Calculated properties

PET-OMat-S (machine-learned potential) run on trigonal La₂Ag₂SiAl [P3m1, #156] finished: lowest optical phonon at the zone centre (negative if imaginary) = 46.44 cm⁻¹
PBEsol run on Cs3SeO4H [P-43m] finished: lowest optical phonon at the zone centre (negative if imaginary) = 24.07 cm⁻¹, mean electronic relative permittivity = 2.808, long-wavelength refractive index (mean over directions) = 1.676, birefringence (extraordinary less ordinary index) = 0.000
r2SCAN run on cubic intermetallic VMnFeSn [F4̄3m, #216], lattice fixed to that of TaMnFeSn (remark: doubtful: the cells may be in different spin or electronic states, so their differences needn't come from the stated change) finished: lowest optical phonon at the zone centre (negative if imaginary) = 160.6 cm⁻¹
r2SCAN run on hexagonal Ti₂RhPtSi₂ (titanium rhodium platinum silicide) [P6̄m2, #187], lattice fixed to that of Ti₂RhPtGa₂ finished: lowest optical phonon at the zone centre (negative if imaginary) = 87.63 cm⁻¹
PBEsol run on rhombohedral Ba₂LaNbO₆ (barium lanthanum niobium oxide) [R3̄, #148] finished: lowest optical phonon at the zone centre (negative if imaginary) = 31.21 cm⁻¹
r2SCAN run on W2Mo2Si7Ge [I4mm], at 3 GPa finished: lowest optical phonon at the zone centre (negative if imaginary) = 157.9 cm⁻¹
rVV10 run on rhombohedral GeSb₂Se₄ [R3̄m, #166], -2.25% uniaxial deformation along [0001] finished: lowest optical phonon at the zone centre (negative if imaginary) = -31.52 cm⁻¹
r2SCAN run on Ca2Bi2O7 [P-1] finished: lowest optical phonon at the zone centre (negative if imaginary) = 40.87 cm⁻¹, mean electronic relative permittivity = 4.242, long-wavelength refractive index (mean over directions) = 2.060
r2SCAN run on tetragonal RaAuSeF [P4/nmm, #129] finished: lowest optical phonon at the zone centre (negative if imaginary) = -65.03 cm⁻¹
MACE-MPA-0 (machine-learned potential) run on cubic intermetallic Pd₃In [Pm3̄m, #221], +0.75% equibiaxial strain in (111) finished: lowest optical phonon at the zone centre (negative if imaginary) = 97.88 cm⁻¹
PET-MAD-S 1.6 (machine-learned potential) run on hexagonal Ba₂Ag₂AsBi [P6̄m2, #187] finished: lowest optical phonon at the zone centre (negative if imaginary) = 34.76 cm⁻¹
r2SCAN run on triclinic Na₄Sn₂Se₃STe₂ [P1, #1] finished: lowest optical phonon at the zone centre (negative if imaginary) = 27.16 cm⁻¹, mean electronic relative permittivity = 4.488, long-wavelength refractive index (mean over directions) = 2.118
LDA run on chalcopyrite cadmium germanium arsenide [I4̄2d, #122], external pressure of 2 GPa finished: lowest optical phonon at the zone centre (negative if imaginary) = 38.57 cm⁻¹
HSE06+D3(BJ) run on orthorhombic C₁₄H₉I [Pnma, #62], external pressure of 6 GPa (remark: doubtful: the cell isn't fully relaxed) finished: lowest optical phonon at the zone centre (negative if imaginary) = 22.86 cm⁻¹
PBEsol run on hexagonal In₃AsO₄ [P6₃, #173] finished: lowest optical phonon at the zone centre (negative if imaginary) = 42.66 cm⁻¹
PET-OMat-S (machine-learned potential) run on cubic intermetallic ZrRuRhGa [F4̄3m, #216] finished: lowest optical phonon at the zone centre (negative if imaginary) = 172.5 cm⁻¹
r2SCAN run on Rb2PdS2 [Immm], on the lattice of K2PdS2 finished: lowest optical phonon at the zone centre (negative if imaginary) = 65.67 cm⁻¹, mean electronic relative permittivity = 5.308, long-wavelength refractive index (mean over directions) = 2.304
r2SCAN run on hexagonal Y₂CN₂O₂ [P6₃/mmc, #194], +0.75% uniaxial deformation along [0001] finished: lowest optical phonon at the zone centre (negative if imaginary) = 24.21 cm⁻¹, mean electronic relative permittivity = 3.795, long-wavelength refractive index (mean over directions) = 1.948, birefringence (extraordinary less ordinary index) = 0.283
PBEsol run on monoclinic MgCd₂AsClI₂ [Pm, #6] finished: lowest optical phonon at the zone centre (negative if imaginary) = 25.26 cm⁻¹
PBEsol run on monoclinic Sr₂CrNbO₆ (strontium chromium niobium oxide) [C2/m, #12], [010] axis strained by +3%, remaining dimensions unchanged (remark: not the ground state) finished: lowest optical phonon at the zone centre (negative if imaginary) = -37.95 cm⁻¹
N12 run on tetragonal intermetallic MgHf₂Au₃ [P4/mmm, #123], external pressure of 10 GPa finished: lowest optical phonon at the zone centre (negative if imaginary) = 71.55 cm⁻¹
PBEsol run on cubic Sr₃GeS [Pm3̄m, #221] finished: lowest optical phonon at the zone centre (negative if imaginary) = -46.68 cm⁻¹
HSE06+D3(BJ) run on triclinic C₂H₆N₁₀O₂ [P1̄, #2], external pressure of 2 GPa finished: lowest optical phonon at the zone centre (negative if imaginary) = 68.85 cm⁻¹
MACE-MPA-0 (machine-learned potential) run on monoclinic Cd₄SnGeO₈ [C2/m, #12], +1% equibiaxial strain in (010) finished: lowest optical phonon at the zone centre (negative if imaginary) = 64.02 cm⁻¹